Calculated properties

DFT (r2SCAN) gives a (101̄0)-oriented MgCa₂BaSi₂O₈ surface [P3̄, trigonal] (half a plane of BaMg termination above O, from the bulk band edges) a surface ionization energy of 4.92 eV.
DFT (r2SCAN) predicts that AgBSe₂ [Cc, monoclinic] has a hydrostatic bulk modulus of 14.5 GPa.
DFT (r2SCAN) gives HfNiRhAl [F-43m] a wavelength (dip in reflectance) of 580 nm and a reflectance (dip in reflectance) of 37 %.
hybrid DFT (HSE06) predicts that Pt₃DyB [P4mm, tetragonal] has a undoped Seebeck coefficient (300 K) of 2 μV/K, a undoped Seebeck coefficient (600 K) of 3 μV/K and a undoped Seebeck coefficient (900 K) of 3 μV/K.
DFT (r2SCAN) gives RhSr₂ [Pnma, orthorhombic] an interband ε2 (0.5 eV) of 18, an interband ε2 (0.75 eV) of 9.2, an interband ε2 (1 eV) of 14, an interband ε2 (1.25 eV) of 27, an interband ε2 (1.5 eV) of 22 and an interband ε2 (2 eV) of 13.
PET-OMAD-S (machine-learned potential) gives NaInO2 [R-3m] a bulk modulus of 93 GPa.
r2SCAN+U gives AlMnCa₂O₆ [P2₁/c, monoclinic] an energy of formation of -2.75 eV/atom.
hybrid DFT (HSE06) predicts that InAl₅Ag₁₂ [P6̄2m, hexagonal] has a theoretical band gap of 0.00 eV.
DFT (r2SCAN) predicts that dhcp Pr has a density of 6.38 g/cm³. Measurements on it find a density of 6.77 g/cm³ (hex).
DFT (r2SCAN) gives V₄GeSiC₂ [P6̄m2, hexagonal] a states at the Fermi level of 0.57 per eV per atom.
HISS predicts that AlZnAsSe [R3m, rhombohedral] has a theoretical smallest direct gap of 2.853 eV.
DFT (r2SCAN) predicts that Ag₅TeO₅ [C2/m, monoclinic] has a states at the Fermi level per eV per atom of its element (Ag 4d) of 0.032, a states at the Fermi level per eV per atom of its element (Te 5s) of 0.010, a states at the Fermi level per eV per atom of its element (Te 5p) of 0.005 and a states at the Fermi level per eV per atom of its element (O 2p) of 0.038.